DFT results

Within EV93, Pb3MoO6 [C2/m, monoclinic] is found to have a theoretical smallest direct gap of 1.133 eV.